Simulation summary

* Li4TaNb3O12 [R3], (10-10) surface, ending in 4 O over Li4TaNb3O4, from the bulk band edges: HSE06 hybrid DFT surface EA 4.07 eV